DFT results

tetragonal La2NiIrGa [#129] by DFT-r2SCAN → unscreened plasma energy of free electrons 3.12 eV, least unscreened plasma energy over polarisations 1.77 eV, lowest plasmon 11.20 eV, plasmonic quality −ε1/ε2 at 633 nm 0.07, sunlight absorbed by an opaque piece 46 %, daylight through a 10 nm film 25 %
Sr2MgAu4Zn3 [P-4m2] by DFT-r2SCAN → field gradient Vzz (Sr) 1.39 ×10²¹ V/m², field gradient's asymmetry (Sr) 0.06, quadrupole coupling size (Sr) 10.3 MHz, highest NQR line (Sr) 1.71 MHz, field gradient Vzz (Mg) 0.23 ×10²¹ V/m², field gradient's asymmetry (Mg) 0.00
rhombohedral Pt6Ga8Si [#148] by DFT-r2SCAN → elastic constant (C15) 2.2 GPa
trigonal Sn2GeSi5 [#156], under biaxial strain of +0.8% in the (0001) plane by DFT-r2SCAN → density of states within about 0.2 eV of the Fermi level 0.046 states/eV per atom, energy relative to the unstrained cell 1.615 meV/atom, mean in-plane stress, positive in tension 1.366 GPa
Rb2SiF6 [Fm-3m] by DFT-r2SCAN → mean phonon frequency (Rb) 81 cm-1, mean phonon frequency (Si) 564 cm-1, mean phonon frequency (F) 338 cm-1
Ta0.25Nb0.75ON [P21/c], random alloy by DFT-HSE06 → gaps to the conduction edge at other points (Γ) 2.93 eV, gaps to the conduction edge at other points (near k = (0.42, 0.15, 0.4)) 3.14 eV
SrMg30TiO32 [P4/mmm] by r²SCAN+U → other spins edge below the valence band top 3.99 eV, other spins edge above the conduction band bottom 0.04 eV
LaFe2Ga3 [Cmcm] by DFT-r2SCAN → net moment 0.00 μB per atom
tetragonal LaNi2Sn2(001) surface [#139], outermost layer half a layer of La, subsurface Sn by DFT-r2SCAN → surface energy 0.99 J/m²
tetragonal Cs2PoCl2Br4 [#139] by HISS+SOC → theoretical smallest direct gap 3.112 eV, hole mass (harmonic mean over directions) 1.669 m_e
tetragonal Be3As2 [#142], without spin polarization by r²SCAN+rVV10 → energy of formation -0.17 eV per atom
tetragonal Pd5InAl2 [#139] by DFT-r2SCAN → absorption of a small sphere in water (400 to 700 nm) 25 μm²/μm³, absorption of a small sphere in water (700 to 1350 nm) 5.0 μm²/μm³
Ni3Cu4Zn2 [C2/m] by DFT-r2SCAN → states at the Fermi level 0.51 per eV per atom
monoclinic C6H4Cl2N2O2 [#14] by r²SCAN+rVV10 shifted to the HSE06 gap → refractive index at long wavelengths 1.93, electronic permittivity 3.74, refractive index at 589 nm 2.10, birefringence at long wavelengths 0.559, birefringence at 589 nm 0.860, onset of direct absorption at 1 per μm 2.59 eV
tetragonal Ca2CoSn8 [#123] by DFT-r2SCAN → states at the Fermi level per eV per atom of its element (Ca 3d) 0.19, states at the Fermi level per eV per atom of its element (Co 3d) 0.63, states at the Fermi level per eV per atom of its element (Sn 5s) 0.056, states at the Fermi level per eV per atom of its element (Sn 5p) 0.24
monoclinic CrNiB [#12] by DFT-r2SCAN → electrons per atom (filled shells, Cr 3d) 5.1, band centre from the Fermi level (filled shells, Cr 3d) -2.46 eV, electrons per atom (filled shells, Ni 3d) 8.8, band centre from the Fermi level (filled shells, Ni 3d) -2.46 eV, electrons per atom (filled shells, B 2p) 2.7, band centre from the Fermi level (filled shells, B 2p) -4.74 eV
tetragonal Ti2Mn2Ir2GaGe [#115] by r²SCAN + SOC → magnetic anisotropy constant -6.25 MJ/m³, magnetic anisotropy energy -2.2 meV per magnetic atom
monoclinic CaSiGeO5 [#15] by MACE-MPA-0+D3(BJ) (machine-learned potential) → shear modulus (Hill average) 66.67 GPa, Young's modulus (Hill average) 173.6 GPa, highest zone-centre vibration of the computed cell 949.5 cm⁻¹, energy of mixing from CaGe2O5 and CaSi2O5 in the C2/c structure -32.37 meV/atom, Poisson's ratio (Hill average) 0.302, longitudinal speed of sound in a polycrystal 7.506 km/s
Hf6Zr7AsN12 [P-6m2] by DFT-r2SCAN → shear modulus 161 GPa, Young's modulus 397 GPa
tetragonal LaFe2SiP [#107] by SevenNet-l3i5 (machine-learned potential) → bulk modulus 108 GPa
orthorhombic MgGaB4 [#71] by RPA@r²SCAN → energy of formation 0.05 eV per atom
orthorhombic Ta3C [#59] by DFT-r2SCAN → reflectance (450 nm) 52 %, reflectance (550 nm) 52 %, reflectance (633 nm) 53 %, reflectance (650 nm) 53 %
monoclinic Rh2GaAs [#14] by DFT-r2SCAN → field gradient Vzz (Ga) -4.63 ×10²¹ V/m², field gradient's asymmetry (Ga) 0.62, quadrupole coupling size (Ga) 19.1 MHz, highest NQR line (Ga) 10.2 MHz, field gradient Vzz (As) -8.07 ×10²¹ V/m², field gradient's asymmetry (As) 0.67
trigonal MnPt3Ga2 [#164] by DFT-PBEsol (remark: not the ground state) → density of states within about 0.2 eV of the Fermi level 0.445 states/eV per atom, spin polarisation near the Fermi level -15.55 %, shear modulus (Hill average) 43.06 GPa, Young's modulus (Hill average) 120.1 GPa, elastic constant C11 280.8 GPa, elastic constant C12 188.0 GPa
rhombohedral MnCo2Al4 [#166] by DFT-r2SCAN → field gradient Vzz (Mn) 0.11 ×10²¹ V/m², field gradient's asymmetry (Mn) 0.00, quadrupole coupling size (Mn) 0.891 MHz, highest NQR line (Mn) 0.267 MHz, field gradient Vzz (Co) 1.06 ×10²¹ V/m², field gradient's asymmetry (Co) 0.00
orthorhombic ZnFeAlO4 [#74] by r²SCAN+U → rms displacement at 298 K (Zn, a) 0.071 Å, rms displacement at 298 K (Zn, b) 0.068 Å, rms displacement at 298 K (Zn, c) 0.068 Å, rms displacement at 298 K (Fe, a) 0.059 Å, rms displacement at 298 K (Fe, b) 0.066 Å, rms displacement at 298 K (Fe, c) 0.064 Å
tetragonal Ni9CuGe2 [#123] by r²SCAN + SOC → magnetic hardness parameter 1.74, bound on the energy product 14 kJ/m³, spin magnetisation 0.27 T
glassy HfO2, In replacing Hf, mean of the individual site values by DFT-HSE06 (remark: this method failed its lab check; a learned potential made the glass) → effective correlation energy U (charge -2) -0.90 eV
rhombohedral Pt2S3 [#166] by optB86b-vdW → volume 17.9 Å³ per atom
orthorhombic Sr2YGaS5 [#36] by DFT-r2SCAN → isochoric specific heat at 298 K 0.420 J/(g K)
orthorhombic MnTeO4 [#65] by DFT-HSE06 → sizes of the largest moments within atomic spheres (Mn) 4.13 μB
tetragonal AcMnO4 [#141] by DFT-HSE06 → sizes of the largest moments within atomic spheres (Mn) 1.55 μB